[r2SCAN+rVV10] triclinic Sr2Pb6La4V5S22 (P-1): cell volume V (78 atoms) = 1773 Å³
[r2SCAN+rVV10] triclinic ordered Ge2ZnO2Br0.5Cl1.5 (P1): volume of the conventional unit cell (14 atoms) = 248.0 Å³
[r2SCAN+rVV10] SeO2 (P1): unit cell volume = 699.7 Å³, number of atoms in the cell = 42, volume per atom = 16.66 Å³
[r2SCAN meta-GGA] tetragonal Sr2BiO2 (I4/mmm): cell volume V = 236.0 Å³, number of atoms in the cell = 10, volume per atom = 23.60 Å³
[HSE06 hybrid DFT] Ba2ZnF6 (Fm-3m): volume of the unit cell (Z = 4) = 549.7 Å³
[r2SCAN meta-GGA] tetragonal CsMnN (P4/nmm): unit-cell volume (6 atoms) = 156.0 Å³, volume per atom = 26.00 Å³
[r2SCAN meta-GGA] tetragonal ZrNbSn (I4/mmm): cell volume (12 atoms) = 255.0 Å³, volume per atom = 21.25 Å³
[DFT (PBEsol)] BaCaTa2O6 (I-42m): cell volume = 261.9 Å³, number of atoms in the cell = 20
[PET-OMAD-S (machine-learned potential)] hexagonal Nb3Ti2Si3 (P6_3/mcm): cell volume V = 245.8 Å³, number of formula units Z = 2
[r2SCAN+rVV10] orthorhombic BeBrCl (Pmm2): unit cell volume (3 atoms) = 64.83 Å³
[optB88-vdW] Cs2NaRhF6 (Fm-3m): volume of the unit cell = 668.4 Å³, number of atoms in the cell = 40
[MS1] Ca4SnP (P4/mmm): unit cell volume = 189.6 Å³, number of atoms in the cell = 6
[OFR2] tetragonal BaPt2As (I-42d): unit cell volume (16 atoms) = 433.5 Å³
[rev-vdW-DF2] PSeCl (P21/m): unit cell volume = 136.6 Å³, number of formula units Z = 2
[r2SCAN meta-GGA] alpha-GdC2: volume of the unit cell = 86.88 Å³, number of atoms in the cell = 6, volume per atom = 14.48 Å³
[r2SCAN meta-GGA] tetragonal LaFeCoB2 (I-4m2): cell volume V (Z = 2) = 133.9 Å³
[PET-OMAD-S+D3(BJ) (machine-learned potential)] Mg4H2O5 (P-3m1): unit cell volume (Z = 1) = 91.45 Å³, volume per atom = 8.314 Å³
[r2SCAN+rVV10] CsTaWN4 (R-3m): volume of the conventional unit cell (hexagonal axes, Z = 6) = 912.2 Å³
[r2SCAN+rVV10] rhombohedral ordered MgTe0.25S0.75 (R3m): conventional cell volume (hexagonal axes) = 598.3 Å³, number of atoms in the cell = 24
[DFT (PBEsol)] monoclinic AlB2SbAs2 (Cm): volume of the unit cell (Z = 2) = 208.2 Å³
[TPSS] tetragonal MnPd5Si (P4/mmm): unit-cell volume = 104.5 Å³, number of atoms in the cell = 7
[HSE06 hybrid DFT] cubic BaTiS3 (Pm-3m): conventional cell volume = 110.4 Å³, number of formula units Z = 1, volume per atom = 22.08 Å³
[DFT (PBEsol)] rhombohedral CuPSe3 (R-3): cell volume (hexagonal axes) = 637.8 Å³, number of atoms in the cell = 30
[HSE06 hybrid DFT] trigonal CsBa2Th2NbO9 (P-3m1): unit cell volume (15 atoms) = 256.4 Å³
[r2SCAN meta-GGA] monoclinic Lu4Ta2O11 (Cm): unit cell volume = 409.0 Å³, number of atoms in the cell = 34, volume per atom = 12.03 Å³
[r2SCAN+D3(BJ)] monoclinic ZrPtSe4 (P2/m): conventional cell volume (6 atoms) = 140.3 Å³
[HSE06 hybrid DFT] Ca3PbSn2O9 (P-3m1): cell volume V = 204.5 Å³, number of atoms in the cell = 15
[r2SCAN+rVV10] orthorhombic Rb2CuTaS4 (Fddd): volume of the conventional unit cell (Z = 8) = 1758 Å³
[r2SCAN meta-GGA] monoclinic Ag2Te: volume of the conventional unit cell = 276.7 Å³, number of formula units Z = 4
[GFN1-xTB (tight binding)] monoclinic ordered Si0.5Sn0.5 (Pm): conventional cell volume = 207.9 Å³, number of atoms in the cell = 8
[rMS-RPBEl] trigonal Ti6N2O (P-31m): unit-cell volume (9 atoms) = 112.0 Å³
[DFT (PBEsol)] Mg2SnSiN4 (I-4): conventional cell volume = 195.3 Å³, number of atoms in the cell = 16